crystal, symmetry, theory, result
OsK₂RbO₄, #119, DFT (r2SCAN), electron DOS mass mde 9.0 m_0; effective DOS Nc (T = 300 K) 6.8e+20 per cm³; energy separation to the next conduction band of the same spin 0.20 eV; effective hole mass 20 m_0; mdh* 16 m_0; effective valence band density of states (300 K) 1.6e+21 per cm³
OsK₂Cs₂O₄, #12, DFT (r2SCAN), electron DOS mass mde 3.6 m_0; effective DOS Nc (T = 300 K) 1.7e+20 per cm³; energy separation to the next conduction band of the same spin 0.53 eV; effective hole mass 12 m_0; mdh* 9.5 m_0; effective valence band density of states (300 K) 7.3e+20 per cm³
beta-zinc orthoarsenite, -, DFT (r2SCAN), electron DOS mass mde 2.3 m_0; effective DOS Nc (T = 300 K) 8.9e+19 per cm³; energy distance from the lowest conduction band to the next 0.00 eV; effective hole mass 6.9 m_0; mdh* 6.1 m_0; effective valence band density of states (300 K) 3.7e+20 per cm³
SrCoP₂O₈, #12, r2SCAN+U, electron DOS mass mde 7.3 m_0; effective DOS Nc (T = 300 K) 4.9e+20 per cm³; energy separation to the next conduction band of the same spin 0.62 eV; effective hole mass 2.1 m_0; mdh* 2.8 m_0; effective valence band density of states (300 K) 1.2e+20 per cm³
NiLa₂GeO₆, #12, r2SCAN+U, electron DOS mass mde 2.9 m_0; effective DOS Nc (T = 300 K) 1.3e+20 per cm³; energy separation to the next conduction band of the same spin 0.37 eV; effective hole mass 1.3 m_0; mdh* 2.7 m_0; effective valence band density of states (300 K) 1.1e+20 per cm³
SmNaTe₂, #166, r2SCAN+rVV10, electron DOS mass mde 1.2 m_0; effective DOS Nc (T = 300 K) 3.2e+19 per cm³; energy distance from the lowest conduction band to the next 2.12 eV; effective hole mass 0.57 m_0; mdh* 1.1 m_0; effective valence band density of states (300 K) 2.9e+19 per cm³
VTi₃Li₃O₈, #12, r2SCAN+U, electron DOS mass mde 3.0 m_0; effective DOS Nc (T = 300 K) 1.3e+20 per cm³; energy separation to the next conduction band of the same spin 0.09 eV; effective hole mass 3.6 m_0; mdh* 5.1 m_0; effective valence band density of states (300 K) 2.9e+20 per cm³